## orthorhombic Sc6RhGa5 (Cmmm, No. 65)
r2SCAN results
shear modulus: 38.5 GPa
Young's modulus: 101 GPa
Poisson's ratio σ: 0.32
density ρ: 5.45 g/cc
inverse volume compressibility: 92.1 GPa
universal anisotropy factor A_U: 2.5

## mullite-type Bi2Fe2Al2O9
r2SCAN+U results
shear modulus: 60.5 GPa
Young's modulus: 151 GPa
Poisson's ratio σ: 0.25
density ρ: 6.20 g/cc
inverse volume compressibility: 100 GPa
universal anisotropy factor A_U: 0.35